Simulation summary

cubic TaRu2In in #225 | DFT (PBEsol) | cell volume V (16 atoms): 250.1 Å³
BiCuW2O8 in P2/c | HSE06 hybrid DFT | cell volume V (24 atoms): 313.0 Å³
hexagonal TaNi6Al in #194 | revTPSS | cell volume V (Z = 2): 181.3 Å³
GaAl3Sb2As2 in R3m | AM05 | cell volume V (hexagonal axes): 627.6 Å³ | number of formula units Z: 3